First-principles data

Compound & Space group & Theory & Total spin moment [μB/formula unit] \\
\hline
CaAgBr3 & R-3 & optB86b-vdW & 0.00 \\
Na2VMoO6 & P1 & r2SCAN+U & 0.00 \\
Cd$_{3}$Hg$_{2}$SeS$_{4}$ & I$\bar{4}$m2 & r2SCAN & 0.00 \\
Re$_{3}$Nb$_{3}$Si$_{2}$B & P$\bar{6}$ & r2SCAN & 0.00 \\
ScFe$_{2}$WN & P4/mmm & TM & 0.00 \\
Be$_{3}$Mn & P6$_{3}$/mmc & r2SCAN & 2.49 \\
VLiNa$_{4}$Cl$_{8}$ & Cmmm & r2SCAN+U & 2.00 \\
BaNaAs & P4/nmm & r2SCAN & 0.00 \\